Computed values

Ba2HoInSe5 in Cmc21, (010) surface, ending in Se over InSe; r2SCAN+rVV10; displacement of surface selenium atoms away from the middle of the slab -0.03 Å
Y2MoO6 (yttrium molybdenum oxide) in P4_2/mnm, tetragonal, (001)-oriented surface, outermost layer Y, subsurface 2 O; DFT-r2SCAN; displacement of surface yttrium atoms away from the middle of the slab -0.42 Å
Sr3Nb2O7 (strontium niobium oxide) in I4/mmm, tetragonal, (001)-oriented surface, outermost layer O, subsurface Sr; DFT-r2SCAN; displacement of surface oxygen atoms away from the middle of the slab -0.04 Å
omega-hafnium(10-10) surface, outermost layer Hf, subsurface Hf; DFT-r2SCAN; displacement of surface hafnium atoms away from the middle of the slab -0.04 Å